Calculated properties

Crystal	Symmetry	Method	Volume of the conventional unit cell [Å³]	Number of atoms in the cell
RbPdAs	C2/m	r²SCAN+rVV10	313.2	12